Simulation summary

Compound  Symmetry  System  Method  Remark  Result
francium potassium indium arsenide (Fr2KInAs2)  Ibam  -  r2SCAN+rVV10  -  E_form -0.62 eV atom⁻¹
cadmium boride (Cd2B)  P-3m1  -  PBEsol  -  frequency of the lowest Γ-point optical mode (negative values denote imaginary frequencies) 31.82 cm⁻¹
potassium gadolinium copper sulfide (KGd2CuS4)  Cmcm  -  r2SCAN  without LO-TO splitting  top zone-centre optical mode 326 cm⁻¹
melilite-type Ba2CoSi2O7  -  -  r2SCAN+U  -  E(VB) − E(VB−1) in the spin channel of the valence-band maximum 0.39 eV
hafnium zirconium tin nitride (Hf2ZrSnN)  Cmcm  -  r2SCAN  -  E_form -1.05 eV atom⁻¹
PdCuAg intermetallic  C2/m  -  r2SCAN  -  unscreened free-carrier plasma energy ħω_p 6.77 eV; lowest of the three principal unscreened plasma energies 6.70 eV; quasi-static Q_LSPR (−ε_1/ε_2) at 633 nm 0.63; solar absorptance α_s (opaque) 33 %; luminous transmittance T_lum for a 10 nm thin film 33 %; width of the hyperbolic region 0.00 eV
C12H12N2O8S  P-1  -  r2SCAN+rVV10  -  N 2p orbital occupancy per atom 3.4; N 2p-band center vs. VBM (occupied states) -6.42 eV; S 3p orbital occupancy per atom 1.2; S 3p-band center vs. VBM (occupied states) -5.66 eV
Cu3MgGe4O12  Pmma  -  r2SCAN+U  -  E_form -1.68 eV atom⁻¹
K2Zr(PO4)2  P-3  -  r2SCAN  -  energy above the convex hull 0.0 meV/atom; cohesive energy 5.66 eV atom⁻¹; mass density 2.85 g/cm³
baddeleyite-type HfO2  -  vacancy–F defect pair (VHf–FO)  r2SCAN  the host may rearrange around F_O–v_Hf(0); the host may rearrange around v_Hf(-1)  binding energy of the complex for (F_O-V_Hf)[0] formed from F_O[+] + V_Hf[-] (> 0 is attractive) 1.02 eV
CaP4O11  P2_1/c  -  r2SCAN  -  square root of the a-axis mean-square displacement of Ca at 298 K 0.098 Å; r.m.s. amplitude of vibration of calcium parallel to the b axis at 298 K 0.099 Å; Ca c-axis RMS displacement at 298 K 0.089 Å; square root of the a-axis mean-square displacement of P at 298 K 0.103 Å; r.m.s. amplitude of vibration of phosphorus parallel to the b axis at 298 K 0.093 Å; P c-axis RMS displacement at 298 K 0.110 Å
Pr5Ga3 intermetallic  P4/ncc  -  r2SCAN  -  net moment of the non-4f electrons 0.66 μB per formula unit; magnetic polarization J with 4f moments omitted 0.033 T; P(E_F) in % without 4f magnetic moments -5
CoU2S5  C2/c  at 300 K  r2SCAN  -  cubic anharmonic force as a percentage of the harmonic force at classical thermal displacements 18; four-phonon scattering as a percentage of all scattering of heat-carrying phonons 16; percentage contribution of tunneling to thermal conductivity 22
Ga5AlSb6  C222  -  PBEsol  -  frequency of the lowest Γ-point optical mode (negative values denote imaginary frequencies) 50.63 cm⁻¹; mean κ_lat (T = 300 K) 26.20 W/m-K; mean phonon thermal conductivity κ_ph at 300 K, excluding phonon-isotope scattering 26.77 W/m-K
platinum bismuth telluride (Pt3Bi4Te2)  P31m  -  r2SCAN+rVV10  -  ε_2^inter(0.5 eV) 117; ε_2^inter(0.75 eV) 57; ε_2^inter(1 eV) 41; ε_2^inter(1.25 eV) 24; ε_2^inter(1.5 eV) 22; ε_2^inter(2 eV) 18
MgZnC4N4S4  I-4  -  GW (G0W0 from HSE06)  -  theoretical minimum direct band gap 7.184 eV
TaIrPd2 intermetallic  Amm2  -  r2SCAN  -  cell volume per atom 15.1 Å3/atom
Ag2ZnSnS4  I-42m  Ni on Sn's site  HSE06  -  acceptor level (0/-) above E_v 0.35 eV; acceptor level (0/-) below E_c 0.99 eV; double acceptor level (-/2-) above E_v 1.03 eV; double acceptor level (-/2-) below E_c 0.32 eV
lithium aluminum sulfide (LiAlS2)  R3m  -  HSE06  -  theoretical band gap 3.30 eV
ZnBe3Se4  P-43m  N on Se's site, in the growth that favours it most  r2SCAN with HSE06 band edges  -  formation energy with the Fermi level at midgap 1.23 eV
calcium rhodium iridium silicide (Ca2RhIrSi2)  Ibam  -  r2SCAN  -  ε_2^inter(3 eV) 7.5; ε_2^inter(5 eV) 5.6
sodium silver titanium chloride (NaAgTiCl6)  P312  -  r2SCAN+rVV10  -  EFG V_zz (Na) -0.029 ×10²¹ V/m²; EFG asymmetry parameter η at the Na site 0.00; unsigned quadrupole coupling constant (QCC) of Na 0.072 MHz; frequency of the uppermost Na NQR line 0.036 MHz; EFG V_zz (Ag) 2.54 ×10²¹ V/m²; EFG asymmetry parameter η at the Ag site 0.00
cadmium beryllium selenide (CdBeSe2)  I-42d  -  r2SCAN  -  Cd c-axis RMS displacement at 298 K 0.125 Å; r.m.s. amplitude of thermal vibration of Cd transverse to the c-axis at T = 298 K 0.112 Å; Be c-axis RMS displacement at 298 K 0.104 Å; r.m.s. amplitude of thermal vibration of Be transverse to the c-axis at T = 298 K 0.104 Å; Se c-axis RMS displacement at 298 K 0.097 Å; r.m.s. amplitude of thermal vibration of Se transverse to the c-axis at T = 298 K 0.092 Å
HfPt6Sn intermetallic  P4/mmm  -  r2SCAN  -  σ_abs/V for a small spherical nanoparticle in water at λ = 400–700 nm 8.6 μm²/μm³; σ_abs/V for a small spherical nanoparticle in water at λ = 700–1350 nm 2.1 μm²/μm³